r2SCAN+SOC run on Bi3O2S3 (space group I4/mmm), electrons (remark: The undoped crystal's own electrons and holes change the coefficient by 10 μV/K or more up to 10¹⁹ per cm³ at 300 K, up to 10¹⁹ at 600 K and up to 10²⁰ at 900 K, and the second set's often at heavier doping and lower temperature too. Those values hang on the gap, and on giving electrons and holes the same relaxation time. r2SCAN usually makes a gap too narrow. HSE06 gives these bands a gap of 0.36 eV) finished: thermopower S with 1e+18 carriers/cm³ at 300 K = -190 uV/K, thermopower S with 1e+19 carriers/cm³ at 300 K = -202 uV/K, thermopower S with 1e+20 carriers/cm³ at 300 K = -65 uV/K
HSE06+SOC run on SrBeF4 (space group P21/c), electrons finished: thermopower S with 1e+18 carriers/cm³ at 300 K = -414 uV/K, thermopower S with 1e+19 carriers/cm³ at 300 K = -222 uV/K, thermopower S with 1e+20 carriers/cm³ at 300 K = -73 uV/K
r2SCAN+SOC run on Ag2GeSeS2 (space group Cmc21), electrons (remark: The undoped crystal's own electrons and holes change the coefficient by 10 μV/K or more up to 10¹⁸ per cm³ at 900 K, and the second set's often at heavier doping and lower temperature too. Those values hang on the gap, and on giving electrons and holes the same relaxation time. r2SCAN usually makes a gap too narrow. HSE06 gives these bands a gap of 1.45 eV) finished: thermopower S with 1e+18 carriers/cm³ at 300 K = -256 uV/K, thermopower S with 1e+19 carriers/cm³ at 300 K = -97 uV/K, thermopower S with 1e+20 carriers/cm³ at 300 K = -28 uV/K
HSE06+SOC run on trigonal dilithium hexafluorozirconate, electrons in the conduction band (remark: The electrons are so heavy that they may hop rather than move in bands, which the calculation assumes) finished: thermopower S with 1e+18 carriers/cm³ at 300 K = -804 uV/K, thermopower S with 1e+19 carriers/cm³ at 300 K = -606 uV/K, thermopower S with 1e+20 carriers/cm³ at 300 K = -408 uV/K, thermopower S with 1e+21 carriers/cm³ at 300 K = -216 uV/K
r2SCAN+SOC run on Sc2S3 (space group Fddd), holes finished: thermopower S with 1e+18 carriers/cm³ at 300 K = 510 uV/K, thermopower S with 1e+19 carriers/cm³ at 300 K = 315 uV/K, thermopower S with 1e+20 carriers/cm³ at 300 K = 146 uV/K, thermopower S with 1e+21 carriers/cm³ at 300 K = 46 uV/K
HSE06+SOC run on thortveitite-type YPS, electrons in the conduction band finished: thermopower S with 1e+18 carriers/cm³ at 300 K = -413 uV/K, thermopower S with 1e+19 carriers/cm³ at 300 K = -221 uV/K, thermopower S with 1e+20 carriers/cm³ at 300 K = -73 uV/K
r2SCAN+SOC run on caesium iodate (CsIO3) (space group R3m), holes in the valence band finished: thermopower S with 1e+18 carriers/cm³ at 300 K = 522 uV/K, thermopower S with 1e+19 carriers/cm³ at 300 K = 326 uV/K, thermopower S with 1e+20 carriers/cm³ at 300 K = 145 uV/K, thermopower S with 1e+21 carriers/cm³ at 300 K = 44 uV/K
HSE06+SOC run on Sr2InNbO6 (space group P21/c), holes finished: thermopower S with 1e+18 carriers/cm³ at 300 K = 746 uV/K, thermopower S with 1e+19 carriers/cm³ at 300 K = 548 uV/K, thermopower S with 1e+20 carriers/cm³ at 300 K = 351 uV/K, thermopower S with 1e+21 carriers/cm³ at 300 K = 166 uV/K